## Cr₂RuSb₆ (No. 140)
r²SCAN+rVV10 results
heat of formation: 0.04 eV atom⁻¹

## Lu₃NiFe₂O₉ (No. 9)
r²SCAN+U results
heat of formation: -2.69 eV atom⁻¹

## BiScIrO₆ (No. 163)
r2SCAN results
heat of formation: -1.73 eV atom⁻¹

## CaZn₃Ga (No. 107)
r2SCAN results
heat of formation: -0.34 eV atom⁻¹

## W₂MoSe₄S₂ (No. 156)
r²SCAN+rVV10 results
heat of formation: -0.72 eV atom⁻¹

## Be₂Te₇Cl₆ (No. 58)
r²SCAN+rVV10 results
heat of formation: -0.83 eV atom⁻¹

## CsRbCdBr4 (Ama2)
r²SCAN+rVV10 results
heat of formation: -1.60 eV atom⁻¹

## SrMg₃Cu (No. 11)
PBEsol results
heat of formation: -0.04 eV atom⁻¹